DFT results

r2SCAN predicts that HgCu2GeTeS3 in Cm, no. 8 has an energy above hull of 73 meV/atom, a cohesive energy of 3.20 eV/atom, a density of 5.91 g/cm³ and a formation energy with spin-orbit coupling of -0.293 eV/atom.

r2SCAN predicts that Ge2SiS6 in Ibam has an energy above hull of 52 meV/atom, a cohesive energy of 3.82 eV/atom and a density of 2.80 g/cm³.

r2SCAN predicts that SrBiO4B in C2/m, no. 12 has an energy above hull of 51 meV/atom, a cohesive energy of 5.45 eV/atom, a density of 6.27 g/cm³ and a formation energy with spin-orbit coupling of -2.306 eV/atom.

r2SCAN+rVV10 gives ordered Cs0.5K0.375Na0.125Br in R-3m, no. 166 an energy above hull of 45 meV/atom, a cohesive energy of 3.13 eV/atom and a density of 3.46 g/cm³.

r2SCAN+rVV10 gives PaLi3Te4 in P2/c, no. 13 an energy above hull of 20 meV/atom, a cohesive energy of 3.79 eV/atom, a density of 5.79 g/cm³ and a formation energy with spin-orbit coupling of -1.081 eV/atom.

r2SCAN predicts that TmSO5H in P21/c, no. 14 (remark: 4f levels left out) has an energy above hull of 0.0 meV/atom and a density of 5.50 g/cm³.

r2SCAN+rVV10 predicts that Er(OH)2Br in P21/m (remark: 4f levels left out) has an energy above hull of 0.0 meV/atom and a density of 6.38 g/cm³.

r2SCAN+rVV10 predicts that ZnLi2SiTe4 in I-4, no. 82 has an energy above hull of 3 meV/atom, a cohesive energy of 3.08 eV/atom, a density of 4.45 g/cm³ and a formation energy with spin-orbit coupling of -0.604 eV/atom.

r2SCAN+rVV10 predicts that H2SeBr6 in C2/c, no. 15 has an energy above hull of 21 meV/atom, a cohesive energy of 1.99 eV/atom and a density of 3.82 g/cm³.

r2SCAN+rVV10 gives SnInScI6 in P312, no. 149 an energy above hull of 40 meV/atom, a cohesive energy of 3.01 eV/atom, a density of 4.61 g/cm³ and a formation energy with spin-orbit coupling of -0.870 eV/atom.

r2SCAN+rVV10 predicts that ordered AgGa0.5Al0.5Se2 in I-4, no. 82 has an energy above hull of 1 meV/atom, a cohesive energy of 3.60 eV/atom and a density of 5.35 g/cm³.

r2SCAN predicts that GaCuSeS in Cc, no. 9 has an energy above hull of 5 meV/atom, a cohesive energy of 3.69 eV/atom and a density of 5.04 g/cm³.